DFT results

At the PET-OMAD-S (machine-learned potential) level, D019 YMg3 (P63/mmc) shows a 298.15 K entropy of 131.32 J/(mol K).

At the r2SCAN level, MoHfB₄ (P6/mmm, #191) shows a 298.15 K entropy of 92.22 J/(mol K).

According to PBEsol, LiKSe (P4/nmm, #129) has a 298.15 K entropy of 101.91 J/(mol K).

At the PBEsol level, SrAuP (P-6m2) shows a 298.15 K entropy of 117.36 J/(mol K).

According to r2SCAN, BeHgS2 (R3m) has a 298.15 K entropy of 119.64 J/(mol K).

According to PET-OMAD-S (machine-learned potential), MgSi2 (R-3m) has a 298.15 K entropy of 75.69 J/(mol K).

According to PET-OMAD-S (machine-learned potential), CaZrP2 (R-3m) has a 298.15 K entropy of 106.80 J/(mol K).

At the PBEsol level, TaW2N3 (R32) shows a 298.15 K entropy of 126.72 J/(mol K).

At the PBEsol level, GaB2N2P (I-4m2) shows a 298.15 K entropy of 65.52 J/(mol K).

According to PBEsol, AlNaSi (P4/nmm, #129) has a 298.15 K entropy of 84.63 J/(mol K).

At the PBEsol level, NbHfCN (P4/mmm, #123) shows a 298.15 K entropy of 78.40 J/(mol K).

At the PBEsol level, ScMgNO (P4/mmm, #123) shows a 298.15 K entropy of 61.60 J/(mol K).